Simulation summary

Ni5Sb(PO4)6 [#146] / r²SCAN+U shifted to the HSE06 gap / refractive index at long wavelengths: 2.46 / electronic permittivity: 6.06 / refractive index at 589 nm: 1.55 / birefringence at long wavelengths: 0.308 / birefringence at 589 nm: 0.588 / onset of direct absorption at 1 per μm: 0.99 eV
Ti2InC MAX phase / HSE06 hybrid DFT / isotropic shear modulus: 113 GPa / isotropic Young's modulus: 268 GPa / isotropic Poisson's ratio: 0.189 / elastic constant C11: 325 GPa / elastic constant C12: 73.4 GPa / elastic constant C13: 56.2 GPa
CrHf4N3 [Pbcm] / r2SCAN meta-GGA / density: 12.17 g/cm³ / energy above competing phases: 128 meV/atom / cohesive energy: 6.77 eV/atom / states at Fermi level: 0.41 per eV per atom
CuNi5S4 [#5] / DFT (PBEsol) / volume: 13.1 Å³ per atom
La2Ir2In [#71] / r2SCAN meta-GGA / mean Bader basin volume (La): 21.9 Å³ / mean Bader basin volume (Ir): 26.2 Å³ / mean Bader basin volume (In): 22.4 Å³
W2Mo2CrN5 [#156], uniaxial strain ε = -0.75% along [0001] / r2SCAN meta-GGA / lattice constant a: 2.848 Å / lattice constant c: 13.93 Å / density: 11.57 g/cm³ / mean distance to the nearest neighbour: 2.134 Å / shortest distance from N to its first shell of neighbours: 2.063 Å / longest distance from N to its first shell of neighbours: 2.219 Å
K2CeSe3 [#12] / r²SCAN+rVV10 / volume: 30.9 Å³ per atom
Pd3Cu2B [#65] / r2SCAN meta-GGA / plasma frequency: 5.52 eV / rms Fermi velocity: 6.75 ×10⁵ m/s / resistivity times mean free path: 11.4 ×10⁻¹⁶ Ω m² / lowest plasma frequency: 5.32 eV / highest plasma frequency: 5.68 eV / resistivity times mean free path along best axis: 9.82 ×10⁻¹⁶ Ω m²
Zr5Ni2Pt [#140] / r2SCAN meta-GGA / formation energy: -0.50 eV per atom
SmCo3B2 [P6/mmm] / r2SCAN meta-GGA / mean Bader basin volume (Sm): 15.3 Å³ / mean Bader basin volume (Co): 11.2 Å³ / mean Bader basin volume (B): 8.6 Å³
Ti8Sn2C3N3 [#164] / r2SCAN meta-GGA / states at Fermi level with spin-orbit coupling: 0.34 per eV per atom
Er(NO3)3 [#14] / r²SCAN+rVV10 / electrons per atom (filled shells, Er 5d): 1.2 / band centre from the valence band top (filled shells, Er 5d): -4.32 eV / electrons per atom (filled shells, N 2p): 1.8 / band centre from the valence band top (filled shells, N 2p): -7.58 eV / electrons per atom (filled shells, O 2p): 4.4 / band centre from the valence band top (filled shells, O 2p): -3.03 eV